r²SCAN+rVV10 gives amorphous Zr$_{0.66}$Al$_{0.34}$O$_{1.83}$ (remark: a learned potential made the glass) a mass density of 4.94 g/cm³.
DFT (r2SCAN) predicts that Rb2CdSnTe4 (space group I-42m) has a ρ of 5.07 g/cm³, an energy relative to competing phases of -26 meV/atom and an atomisation energy per atom of 2.67 eV/atom.
hybrid DFT (HSE06) gives Mg2AgGaSe3S (space group Cm) a ρ of 4.156 g/cm³, an average nearest-neighbor distance of 2.415 Å, a unit cell dimension a of 8.398 Å, a unit cell dimension b of 8.406 Å, a lattice parameter c of 6.972 Å and an angle β between the conventional lattice vectors a and c of 126.5 °.
DFT (r2SCAN) predicts that Zr4Ga3Si5 (space group Cm) has a ρ of 5.706 g/cm³, an average nearest-neighbor distance of 2.622 Å, a unit cell dimension a of 7.527 Å, a unit cell dimension b of 7.516 Å, a lattice parameter c of 7.589 Å and an angle β between the conventional lattice vectors a and c of 104.4 °.
DFT (r2SCAN) gives SrCaTe2 (space group R-3m) a ρ of 4.54 g/cm³ and an atomisation energy per atom of 4.08 eV/atom.
DFT (r2SCAN) gives Pt15TcPS15 (space group P1) a ρ of 10.71 g/cm³, an energy relative to competing phases of 98 meV/atom and an atomisation energy per atom of 4.81 eV/atom.
r²SCAN+rVV10 predicts that La$_8$GeSb$_5$ (space group I$\bar{4}$) has a ρ of 6.67 g/cm³, an energy relative to competing phases of 9 meV/atom, an atomisation energy per atom of 4.98 eV/atom and a density of states at the Fermi level of 1.09 per eV per atom.
DFT (r2SCAN) predicts that ordered Hf$_{0.8}$Ti$_{0.2}$C (space group I4/m) has a ρ of 11.31 g/cm³, an energy relative to competing phases of 34 meV/atom, an atomisation energy per atom of 7.85 eV/atom and a density of states at the Fermi level of 0.12 per eV per atom.
DFT (r2SCAN) gives Zr$_4$V$_3$CrAs$_4$ (space group Pm) a ρ of 7.17 g/cm³, an atomisation energy per atom of 5.23 eV/atom and a density of states at the Fermi level of 0.246 per eV per atom.
DFT (r2SCAN) predicts that BaLa$_2$CuS$_5$ (space group I4/mcm) has a ρ of 4.94 g/cm³.
DFT (r2SCAN) predicts that Hf$_2$TaGe$_2$ (space group P4/mbm) has a ρ of 12.70 g/cm³, an energy relative to competing phases of -7 meV/atom, an atomisation energy per atom of 6.39 eV/atom and a density of states at the Fermi level of 0.33 per eV per atom.
r²SCAN+rVV10 predicts that InAlI4 (space group P21/m) has a ρ of 4.38 g/cm³, an energy relative to competing phases of -32 meV/atom and an atomisation energy per atom of 2.73 eV/atom.